Computed values

monoclinic hafnium(IV) oxide, complex of nitrogen at an interstitial site and nitrogen at an interstitial site
functional: HSE06 hybrid DFT
total magnetic moment in charge state +4: 0 Bohr magnetons
total magnetic moment in charge state +2: 0 Bohr magnetons
total magnetic moment in charge state 0: 0 Bohr magnetons
total magnetic moment in charge state -1: 1 Bohr magnetons
total magnetic moment in charge state -2: 0 Bohr magnetons

hexagonal boron nitride, complex of a nitrogen-on-boron antisite and hydrogen at an interstitial site
functional: HSE06 hybrid DFT
total magnetic moment in charge state +1: 0 Bohr magnetons
total magnetic moment in charge state 0: 1 Bohr magnetons
total magnetic moment in charge state -2: 1 Bohr magnetons

monoclinic zirconium(IV) oxide, complex of aluminum on the zirconium site and hydrogen at an interstitial site
functional: HSE06 hybrid DFT
remark: the host may rearrange around Al_Zr–H_i(+2)
total magnetic moment in charge state +2: 2 Bohr magnetons

α-Al2O3 (R-3c), Ca on Al's site next to F on O's site
functional: HSE06 hybrid DFT
total magnetic moment in charge state +2: 2 Bohr magnetons
total magnetic moment in charge state +1: 1 Bohr magnetons
total magnetic moment in charge state 0: 0 Bohr magnetons
total magnetic moment in charge state -2: 0 Bohr magnetons

zinc-blende InP (F-43m), O on P's site next to Zn on In's site
functional: HSE06 hybrid DFT
total magnetic moment in charge state 0: 0 Bohr magnetons

bixbyite In2O3 (Ia-3), Mg on In's site next to interstitial F
functional: HSE06 hybrid DFT
remark: Mg_In–F_i can rearrange into a lower defect
total magnetic moment in charge state -1: 1 Bohr magnetons
total magnetic moment in charge state -2: 0 Bohr magnetons

zinc-blende GaAs (F-43m), N on As's site next to Si on Ga's site
functional: HSE06 hybrid DFT
total magnetic moment in charge state +1: 0 Bohr magnetons
total magnetic moment in charge state -1: 0 Bohr magnetons

monoclinic gallium sesquioxide, complex of magnesium on the gallium site and zinc on the gallium site
functional: HSE06 hybrid DFT
remark: another spin is within 0.1 eV
total magnetic moment in charge state 0: 2 Bohr magnetons

wurtzite AlN (P63mc), Sc on Al's site next to Ti on Al's site
functional: HSE06 hybrid DFT
total magnetic moment in charge state +1: 0 Bohr magnetons
total magnetic moment in charge state 0: 1 Bohr magnetons
total magnetic moment in charge state -1: 2 Bohr magnetons

zinc monoxide, complex of copper on the zinc site and indium on the zinc site
functional: HSE06 hybrid DFT
total magnetic moment in charge state +1: 1 Bohr magnetons
total magnetic moment in charge state 0: 0 Bohr magnetons

germanium, nitrogen-vacancy complex
functional: HSE06 hybrid DFT
total magnetic moment in charge state 0: 1 Bohr magnetons
total magnetic moment in charge state -2: 1 Bohr magnetons
total magnetic moment in charge state -3: 0 Bohr magnetons

elemental silicon, complex of the vacancy and hydrogen at an interstitial site
functional: HSE06 hybrid DFT
total magnetic moment in charge state +1: 0 Bohr magnetons
total magnetic moment in charge state 0: 1 Bohr magnetons